crystal  space group  method  remark  result
amorphous As20In18Se62  -  r2SCAN+rVV10  a learned potential made the glass  dens. 4.90 g cm⁻³
GaAuHg2Te4  I-42m, #121  r2SCAN+rVV10  -  mass per unit volume 7.63 g cm⁻³; ΔE vs. competing phases 35 meV/atom; atomization energy per atom 2.48 eV per atom; Fermi-level density of states 0.00 per eV per atom
BiOS  Cmce, #64  r2SCAN+rVV10  -  mass per unit volume 7.71 g cm⁻³; ΔE vs. competing phases 76 meV/atom; atomization energy per atom 3.75 eV per atom
HfZrBa2O6  Fm-3m, #225  r2SCAN  -  mass per unit volume 7.222 g cm⁻³; mean distance to the closest neighbouring atom 2.264 angstrom; unit-cell parameter a 8.382 angstrom; avg. NN distance at the Hf site (6 neighbors) 2.088 angstrom
W2TiO6  P2_1, #4  r2SCAN+U  -  mass per unit volume 8.36 g cm⁻³; ΔE vs. competing phases 12 meV/atom
amorphous indium-antimony-selenium (5 at.% In, 20 at.% Sb and 75 at.% Se)  -  r2SCAN+rVV10  a learned potential made the glass  mass density ρ_m 4.963 g cm⁻³; elastic modulus (E) 18.1 GPa; average distance between bonded atoms 2.591 angstrom; formation energy per atom -0.121 eV per atom
SmIr2Sn2  I4/mmm  PBEsol  -  mass per unit volume 12.03 g cm⁻³; mean distance to the closest neighbouring atom 2.749 angstrom; unit-cell parameter a 4.337 angstrom; c-axis lattice parameter 11.34 angstrom; avg. NN distance at the Sn site (5 neighbors) 2.640 angstrom
Ca2PtSi2  Immm  r2SCAN  -  mass per unit volume 5.45 g cm⁻³; ΔE vs. competing phases 45 meV/atom; atomization energy per atom 4.68 eV per atom; Fermi-level density of states 0.42 per eV per atom
amorphous arsenic-antimony-tellurium (16 at.% As, 23 at.% Sb and 61 at.% Te)  -  a learned potential  -  ρ_mass 5.853 g cm⁻³; atomic density 29.914 atoms/nm³; average coordination number 2.953
LaAgO2  P63/mmc  PBEsol  -  mass per unit volume 6.122 g cm⁻³; mean distance to the closest neighbouring atom 2.115 angstrom; unit-cell parameter a 3.795 angstrom; c-axis lattice parameter 12.12 angstrom; avg. NN distance at the La site (6 neighbors) 2.416 angstrom
CuNiMnO4  P4122  r2SCAN+U  -  mass per unit volume 5.67 g cm⁻³; ΔE vs. competing phases 42 meV/atom
a-Si25.1Mg6.9B4.4O63.6  -  r2SCAN+rVV10  a learned potential made the glass  mass density ρ_m 2.350 g cm⁻³; elastic modulus (E) 68.997 GPa; average cation CN 4.018; average distance between bonded atoms 1.688 angstrom; formation energy per atom -2.905 eV per atom